Cs2(O2)(OH) (space group Fmmm)
functional: r²SCAN
O–H nearest-neighbor distance: 0.96 Å
smallest oxygen–oxygen separation d_min: 1.34 Å
Cs–O nearest-neighbor distance: 3.05 Å